DFT results

r2SCAN+rVV10 shifted to the HSE06 gap gives Rb2NaPaS4 (space group P2/m, monoclinic) a direct absorption onset at α = 1 μm⁻¹ of 3.04 eV, a calculated E_onset − Eg of 0.22 eV, a direct absorption onset at α = 10 μm⁻¹ of 3.30 eV, a linear absorption coefficient (direct transitions, 589 nm) of 0.00 per μm and an ideal solar conversion efficiency of a 0.5 micron thick PV cell without phonon-assisted absorption of 4.2 %.
r2SCAN+rVV10 shifted to the HSE06 gap predicts that AgInGa2Br8 (space group P-3, trigonal) has a direct absorption onset at α = 1 μm⁻¹ of 4.30 eV, a calculated E_onset − Eg of 0.51 eV, a direct absorption onset at α = 10 μm⁻¹ of 4.64 eV, a linear absorption coefficient (direct transitions, 589 nm) of 0.00 per μm and an ideal solar conversion efficiency of a 0.5 micron thick PV cell without phonon-assisted absorption of 0.0 %.
r2SCAN+rVV10 shifted to the HSE06 gap gives Na3Sr2PaS6 (space group C2/m, monoclinic) a direct absorption onset at α = 1 μm⁻¹ of 3.50 eV, a calculated E_onset − Eg of 0.14 eV, a direct absorption onset at α = 10 μm⁻¹ of 3.74 eV, a linear absorption coefficient (direct transitions, 589 nm) of 0.00 per μm and an ideal solar conversion efficiency of a 0.5 micron thick PV cell without phonon-assisted absorption of 1.2 %.
r2SCAN shifted to the HSE06 gap predicts that BaCuBe2F8 (space group C2/m, monoclinic) has a direct absorption onset at α = 1 μm⁻¹ of 7.73 eV, a calculated E_onset − Eg of 2.95 eV, a direct absorption onset at α = 10 μm⁻¹ of 7.84 eV, a linear absorption coefficient (direct transitions, 589 nm) of 0.00 per μm and an ideal solar conversion efficiency of a 0.5 micron thick PV cell without phonon-assisted absorption of 0.0 %.